| Formula | Symmetry | Theory | Result |
|---|---|---|---|
| NaBaInP2 | P-4m2 | PBEsol | unit cell volume 166.5 Å³; number of formula units Z 1 |
| Sr(OH)2·2H2O | Cm | r²SCAN+rVV10 | unit cell volume 196.9 Å³; number of atoms in the cell 22; volume per atom 8.950 Å³ |